Mn-Fe compound MnFe₃ [I4/mmm]; DFT-r2SCAN; magnetic moment: 11.7 μB/formula unit
Mn-Ru-Ga compound MnRu₃Ga₂ [P-3m1]; DFT-PBEsol (remark: another spin order may be lower); magnetic moment: 2.38 μB/formula unit
nickel platinum oxide Ni₃Pt₂O₈ [C2/m]; r²SCAN+U; magnetic moment: 0.00 μB/formula unit
Fr2RbPuCl6 [Fm-3m]; r²SCAN+U; magnetic moment: 5.0 μB/formula unit
indium gallium oxide InGa₃O₆ [Cm]; r²SCAN+rVV10; magnetic moment: 0.00 μB/formula unit
Sr2TiVO6 [P4/mmm]; DFT-PBE (remark: doubtful: the smearing may have much effect on the result; other calculations of this phase find no net moment); magnetic moment: 0.95 μB/formula unit
C₆N₄O₂S₂ [P-1]; r²SCAN+D4; magnetic moment: 0.00 μB/formula unit
calcium chromium oxide CaCr₂O₄ [P2₁/m]; DFT-r2SCAN; magnetic moment: 0.00 μB/formula unit
La-Au-Cd compound LaAuCd [P-62m]; DFT-PBE; magnetic moment: 0.00 μB/formula unit
Os2BeSi [P4/mmm]; DFT-r2SCAN; magnetic moment: 0.00 μB/formula unit
yttrium thallium oxide Y₂Tl₃O₂ [P4/nmm]; r²SCAN+rVV10; magnetic moment: 0.00 μB/formula unit
double perovskite CeIrO₆Sr₂; DFT-r2SCAN; magnetic moment: 1.0 μB/formula unit
lanthanum iron aluminum oxide La₃Fe₂AlO₉ [Cmmm]; DFT (LDA) (remark: another spin order may be lower); magnetic moment: 6.37 μB/formula unit
BaCuP2O7 [P-1]; DFT-r2SCAN; magnetic moment: 0.00 μB/formula unit
CrHfN₄VZr [Pmm2]; TM (remark: another spin order may be lower); magnetic moment: 4.04 μB/formula unit
1T-Cl₂V [P-3m1]; PBE+U (remark: not the ground state); magnetic moment: 3.0 μB/formula unit